| Compound | Space group | Theory | Result |
|---|---|---|---|
| Mg1 O4 Ta2 | Pnnm | r2SCAN meta-GGA | unit cell volume 155.3 Å³; number of formula units Z 2 |
| Ga4 Ti2 Zr1 | I4/mmm | r2SCAN meta-GGA | unit cell volume (14 atoms) 231.6 Å³ |
| Cr1 Hf2 N4 Ti1 | Imma | SevenNet-l3i5 (machine-learned potential) | unit cell volume 340.2 Å³; number of atoms in the cell 32 |
| N1 Ti1 V2 | P4/nmm | r2SCAN meta-GGA | unit cell volume (8 atoms) 93.36 Å³ |
| Al1 Cu1 Ni1 | F-43m | DFT (PBEsol) | unit cell volume 165.8 Å³; number of atoms in the cell 12 |
| Ru4Ir3 | P3m1 | DFT (PBEsol) | unit cell volume 191.1 Å³; number of atoms in the cell 14 |
| ZrSeS | Cm | r2SCAN+D3(BJ) | unit cell volume 590.0 Å³; number of formula units Z 8 |
| LHO | P2_1 | SevenNet-0 (machine-learned potential) | unit cell volume 634.4 Å³; number of formula units Z 4 |
| BaNbO3 | P23 | r2SCAN meta-GGA | unit cell volume (Z = 12) 916.2 Å³ |
| Cd1 S3 Zn2 | I-4m2 | DFT-LDA | unit cell volume 241.2 Å³; number of formula units Z 2; volume per atom 20.10 Å³ |
| dysprosium sesquioxide | Ia-3 | HSEsol | unit cell volume 1162 Å³; number of formula units Z 16; volume per atom 14.53 Å³ |
| ScFe2 | Fd-3m | DFT (PBEsol) | unit cell volume 322.9 Å³; number of formula units Z 8 |
| NaBa2CsCl6 | R3 | r2SCAN meta-GGA | unit cell volume (hexagonal axes) 1106 Å³; number of formula units Z 3; volume per atom 36.87 Å³ |
| SiH | P-3m1 | r2SCAN+D3(BJ) | unit cell volume (4 atoms) 63.79 Å³ |
| Mg3(BO3)2 | Pnnm | r2SCAN+rVV10 | unit cell volume (Z = 2) 202.4 Å³ |
| Zr4Hg4C3 | P-3m1 | r2SCAN meta-GGA | unit cell volume 193.9 Å³; number of formula units Z 1 |
| Fe2 Ga1 La1 Sn2 | P2_1/m | DFT (PBE) | unit cell volume (12 atoms) 237.5 Å³ |
| Au2 Hf1 | I4/mmm | r2SCAN+rVV10 | unit cell volume 108.6 Å³; number of formula units Z 2 |
| Ag6Au2Ga | C2/m | r2SCAN meta-GGA | unit cell volume (18 atoms) 312.1 Å³ |
| Hf2Al5Ga | C222 | BEEF-vdW | unit cell volume 275.8 Å³; number of formula units Z 2 |
| La3AgGeS7 | P63 | DFT (PBE) | unit cell volume 562.8 Å³; number of atoms in the cell 24; volume per atom 23.45 Å³ |
| Ge1 Mn2 Si1 | P2_1 | DFT (PBEsol) | unit cell volume 94.55 Å³; number of atoms in the cell 8 |
| Ca3Sb2P | P63 | DFT-LDA | unit cell volume (Z = 2) 333.0 Å³ |
| Ag4 Al1 Au1 Cu3 | Cm | PET-OMat-S (machine-learned potential) | unit cell volume 279.5 Å³; number of atoms in the cell 18 |